Y4Rh3Au intermetallic (space group P4/mmm, tetragonal)
functional: r2SCAN
NN Y–Rh separation: 2.95 Å
NN Y–Au separation: 3.10 Å

NaTl2NpCl6 (sodium thallium neptunium chloride) (space group C2/m, monoclinic)
functional: r2SCAN+U
NN Np–Cl separation: 2.74 Å
NN Na–Cl separation: 2.76 Å
NN Tl–Cl separation: 3.23 Å

V3AuC2 (vanadium gold carbide) (space group P6_3/mmc, hexagonal)
functional: r2SCAN
NN V–C separation: 1.97 Å
NN V–Au separation: 2.84 Å

BaTaP (barium tantalum phosphide) (space group P4/nmm, tetragonal)
functional: r2SCAN+rVV10
NN Ta–P separation: 2.60 Å
NN Ba–P separation: 3.21 Å

NaCdIn2 intermetallic (space group Cmcm, orthorhombic)
functional: r2SCAN
NN Cd–In separation: 2.92 Å
NN Na–Cd separation: 3.20 Å

Ba3Mn2ZrO9 (barium manganese zirconium oxide) (space group P6_3/mmc, hexagonal)
functional: r2SCAN+U
NN Mn–O separation: 1.91 Å
NN Zr–O separation: 2.09 Å
NN Ba–O separation: 2.87 Å

Ti5NiSb3 (titanium nickel antimonide) (space group P6_3/mcm, hexagonal)
functional: r2SCAN
NN Ti–Ni separation: 2.51 Å
distance between nearest titanium atoms: 2.71 Å
NN Ti–Sb separation: 2.78 Å

WNi3 intermetallic (space group I4/mmm, tetragonal)
functional: r2SCAN
distance between nearest nickel atoms: 2.51 Å
NN W–Ni separation: 2.51 Å

La8Sb5Te (space group I-4)
functional: r2SCAN+rVV10
NN La–Sb separation: 3.21 Å
NN La–Te separation: 3.23 Å

MgFeCrO4 (magnesium iron chromium oxide) (space group Imma, orthorhombic)
functional: r2SCAN+U
NN Mg–O separation: 1.96 Å
NN Cr–O separation: 2.00 Å
NN Fe–O separation: 2.03 Å

C6H12BNO6 (space group C2221)
functional: r2SCAN+rVV10
NN H–N separation: 1.02 Å
NN C–H separation: 1.09 Å
NN C–O separation: 1.22 Å
NN B–O separation: 1.43 Å

Ag5Br8 (silver bromide) (space group C2/m, monoclinic)
functional: r2SCAN+rVV10
NN Ag–Br separation: 2.63 Å